DFT results

Formula & Space group & Functional & Result \\
\hline
Ca3 Cu1 O6 Rh1 & C2/c, No. 15 & r²SCAN & elastic stiffness constant C$_{46}$ 1.4 GPa \\
Ca1 F6 Fe1 & P-1, No. 2 & r²SCAN+U & elastic stiffness constant C$_{11}$ 31.9 GPa; elastic stiffness constant C$_{12}$ -0.7 GPa; elastic stiffness constant C$_{13}$ 15.9 GPa; elastic stiffness constant C$_{22}$ 39.5 GPa; elastic stiffness constant C$_{23}$ 20.9 GPa; elastic stiffness constant C$_{33}$ 54.7 GPa \\
Ag1 O3 V1 & P2$_1$/m, No. 11 & r²SCAN & elastic stiffness constant C$_{44}$ 6.6 GPa; elastic stiffness constant C$_{55}$ 4.4 GPa; elastic stiffness constant C$_{66}$ 13.8 GPa; elastic stiffness constant C$_{15}$ -6.1 GPa; elastic stiffness constant C$_{25}$ -3.8 GPa; elastic stiffness constant C$_{35}$ -1.6 GPa \\
Ga3 Sc4 Sn1 & Pmm2, No. 25 & r²SCAN & elastic stiffness constant C$_{11}$ 140 GPa; elastic stiffness constant C$_{12}$ 62.8 GPa; elastic stiffness constant C$_{13}$ 41.1 GPa; elastic stiffness constant C$_{22}$ 123 GPa; elastic stiffness constant C$_{23}$ 44.0 GPa; elastic stiffness constant C$_{33}$ 175 GPa \\
Nb2 Pt1 S4 Se2 & C2/m, No. 12 & r²SCAN+rVV10 & elastic stiffness constant C$_{46}$ -4.4 GPa \\
Nb3 Ti1 V8 & P3m1, No. 156 & r²SCAN & elastic stiffness constant C$_{11}$ 228 GPa; elastic stiffness constant C$_{12}$ 172 GPa; elastic stiffness constant C$_{13}$ 156 GPa; elastic stiffness constant C$_{33}$ 247 GPa; elastic stiffness constant C$_{44}$ 24.0 GPa; elastic stiffness constant C$_{14}$ -2.6 GPa \\
Ni3 Sc8 & C2/m, No. 12 & r²SCAN & elastic stiffness constant C$_{11}$ 122 GPa; elastic stiffness constant C$_{12}$ 49.0 GPa; elastic stiffness constant C$_{13}$ 58.2 GPa; elastic stiffness constant C$_{22}$ 134 GPa; elastic stiffness constant C$_{23}$ 54.0 GPa; elastic stiffness constant C$_{33}$ 124 GPa \\
Au5 Mg4 Sr1 & P4/mmm, No. 123 & r²SCAN & elastic stiffness constant C$_{11}$ 91.9 GPa; elastic stiffness constant C$_{12}$ 69.5 GPa; elastic stiffness constant C$_{13}$ 66.5 GPa; elastic stiffness constant C$_{33}$ 125 GPa; elastic stiffness constant C$_{44}$ 37.8 GPa; elastic stiffness constant C$_{66}$ 48.1 GPa \\
C$_{10}$H$_{12}$F$_2$O$_2$S & P2$_1$, No. 4 & r²SCAN+rVV10 & elastic stiffness constant C$_{44}$ 10.1 GPa; elastic stiffness constant C$_{55}$ 6.9 GPa; elastic stiffness constant C$_{66}$ 7.1 GPa; elastic stiffness constant C$_{15}$ 2.7 GPa; elastic stiffness constant C$_{25}$ -0.7 GPa; elastic stiffness constant C$_{35}$ 6.0 GPa \\
Ag1 Ba1 O9 P3 & P2$_1$2$_1$2$_1$, No. 19 & r²SCAN & elastic stiffness constant C$_{44}$ 23.4 GPa; elastic stiffness constant C$_{55}$ 15.7 GPa; elastic stiffness constant C$_{66}$ 23.4 GPa \\
Ca2MnIrO6 & P21/c & r²SCAN+U & elastic stiffness constant C$_{44}$ 89.5 GPa; elastic stiffness constant C$_{55}$ 75.1 GPa; elastic stiffness constant C$_{66}$ 22.9 GPa; elastic stiffness constant C$_{15}$ -12.2 GPa; elastic stiffness constant C$_{25}$ -2.5 GPa; elastic stiffness constant C$_{35}$ 9.3 GPa \\
Bi1 Ca2 Ni1 O6 & P2$_1$/m, No. 11 & r²SCAN+U & elastic stiffness constant C$_{11}$ 201 GPa; elastic stiffness constant C$_{12}$ 89.4 GPa; elastic stiffness constant C$_{13}$ 96.0 GPa; elastic stiffness constant C$_{22}$ 206 GPa; elastic stiffness constant C$_{23}$ 96.4 GPa; elastic stiffness constant C$_{33}$ 209 GPa \\